Computed values

KEuPdO3 [C2/m] by r2SCAN meta-GGA → single-crystal elastic constant C46 4.0 GPa
Zr₂TeSe₃ [No. 12] by r²SCAN+rVV10 → single-crystal elastic constant C46 -10.0 GPa
C8H8CoN4O2S2 [P21/c] by r²SCAN+rVV10 → single-crystal elastic constant C44 2.3 GPa, single-crystal elastic constant C55 13.9 GPa, single-crystal elastic constant C66 3.5 GPa, single-crystal elastic constant C15 14.4 GPa, single-crystal elastic constant C25 -0.3 GPa, single-crystal elastic constant C35 9.7 GPa
Li4TaN3 [Ibca] by r2SCAN meta-GGA → single-crystal elastic constant C11 167 GPa, single-crystal elastic constant C12 36.8 GPa, single-crystal elastic constant C13 49.7 GPa, single-crystal elastic constant C22 203 GPa, single-crystal elastic constant C23 41.7 GPa, single-crystal elastic constant C33 180 GPa
Na₂ZnGeO₄ [No. 7] by r2SCAN meta-GGA → single-crystal elastic constant C11 111 GPa, single-crystal elastic constant C12 40.6 GPa, single-crystal elastic constant C13 67.7 GPa, single-crystal elastic constant C22 111 GPa, single-crystal elastic constant C23 80.7 GPa, single-crystal elastic constant C33 125 GPa
Ag₃PtF₇ [No. 8] by r2SCAN meta-GGA → single-crystal elastic constant C11 55.7 GPa, single-crystal elastic constant C12 42.3 GPa, single-crystal elastic constant C13 41.3 GPa, single-crystal elastic constant C22 60.8 GPa, single-crystal elastic constant C23 44.9 GPa, single-crystal elastic constant C33 64.5 GPa
La₂FeN₃ [No. 15] by r2SCAN meta-GGA → single-crystal elastic constant C44 77.8 GPa, single-crystal elastic constant C55 85.0 GPa, single-crystal elastic constant C66 49.8 GPa, single-crystal elastic constant C15 -20.0 GPa, single-crystal elastic constant C25 -5.5 GPa, single-crystal elastic constant C35 -1.4 GPa
La₂FeAl [No. 8] by r2SCAN meta-GGA → single-crystal elastic constant C46 2.8 GPa
La₂IrO₅ [No. 87] by r2SCAN meta-GGA → single-crystal elastic constant C11 261 GPa, single-crystal elastic constant C12 106 GPa, single-crystal elastic constant C13 85.4 GPa, single-crystal elastic constant C33 174 GPa, single-crystal elastic constant C44 52.1 GPa, single-crystal elastic constant C66 68.4 GPa
Mg₂CuAu₄ [No. 139] by r2SCAN meta-GGA → single-crystal elastic constant C11 130 GPa, single-crystal elastic constant C12 99.8 GPa, single-crystal elastic constant C13 94.0 GPa, single-crystal elastic constant C33 118 GPa, single-crystal elastic constant C44 48.2 GPa, single-crystal elastic constant C66 33.4 GPa
LaTaGe3 [P63/mmc] by r2SCAN meta-GGA → single-crystal elastic constant C11 206 GPa, single-crystal elastic constant C12 71.0 GPa, single-crystal elastic constant C13 65.8 GPa, single-crystal elastic constant C33 190 GPa, single-crystal elastic constant C44 72.1 GPa
Ba₂RuO₃ [No. 71] by r2SCAN meta-GGA → single-crystal elastic constant C44 38.5 GPa, single-crystal elastic constant C55 39.4 GPa, single-crystal elastic constant C66 40.8 GPa
LaSeS [No. 14] by r2SCAN meta-GGA → single-crystal elastic constant C11 146 GPa, single-crystal elastic constant C12 45.4 GPa, single-crystal elastic constant C13 37.2 GPa, single-crystal elastic constant C22 111 GPa, single-crystal elastic constant C23 46.0 GPa, single-crystal elastic constant C33 121 GPa
MgCdTe2 [Cm] by r²SCAN+rVV10 → single-crystal elastic constant C44 16.9 GPa, single-crystal elastic constant C55 13.9 GPa, single-crystal elastic constant C66 9.9 GPa, single-crystal elastic constant C15 2.0 GPa, single-crystal elastic constant C25 4.3 GPa, single-crystal elastic constant C35 -6.2 GPa
MoP₂ [No. 36] by r2SCAN meta-GGA → single-crystal elastic constant C11 319 GPa, single-crystal elastic constant C12 91.4 GPa, single-crystal elastic constant C13 104 GPa, single-crystal elastic constant C22 406 GPa, single-crystal elastic constant C23 106 GPa, single-crystal elastic constant C33 315 GPa
W₅Pt₃ [No. 65] by r2SCAN meta-GGA → single-crystal elastic constant C44 195 GPa, single-crystal elastic constant C55 260 GPa, single-crystal elastic constant C66 197 GPa
ZnGaAl₄ [No. 11] by r2SCAN meta-GGA → single-crystal elastic constant C46 -3.9 GPa
Pd₆AgBi [No. 123] by r2SCAN meta-GGA → single-crystal elastic constant C11 228 GPa, single-crystal elastic constant C12 91.5 GPa, single-crystal elastic constant C13 137 GPa, single-crystal elastic constant C33 178 GPa, single-crystal elastic constant C44 53.9 GPa, single-crystal elastic constant C66 9.6 GPa
wolframite-type NiMoO4 [P2/c] by r²SCAN+U → single-crystal elastic constant C46 42.9 GPa
BaPt₂Ga₂ [No. 129] by r2SCAN meta-GGA (remark: elastically unstable) → single-crystal elastic constant C11 130 GPa, single-crystal elastic constant C12 64.5 GPa, single-crystal elastic constant C13 79.2 GPa, single-crystal elastic constant C33 113 GPa, single-crystal elastic constant C44 34.3 GPa, single-crystal elastic constant C66 -1.2 GPa
C10H16Cl2N4 [C2/c] by r²SCAN+rVV10 → single-crystal elastic constant C46 -1.7 GPa
La₂RhPd₃Ga₄ [No. 115] by r2SCAN meta-GGA → single-crystal elastic constant C11 149 GPa, single-crystal elastic constant C12 81.4 GPa, single-crystal elastic constant C13 104 GPa, single-crystal elastic constant C33 136 GPa, single-crystal elastic constant C44 37.3 GPa, single-crystal elastic constant C66 15.0 GPa
perovskite FeTiO3 [Pnma] by r²SCAN+U → single-crystal elastic constant C44 65.0 GPa, single-crystal elastic constant C55 124 GPa, single-crystal elastic constant C66 88.3 GPa
Ga₇AlAs₈ [No. 216] by r2SCAN meta-GGA → single-crystal elastic constant C11 117 GPa, single-crystal elastic constant C12 50.9 GPa, single-crystal elastic constant C44 60.0 GPa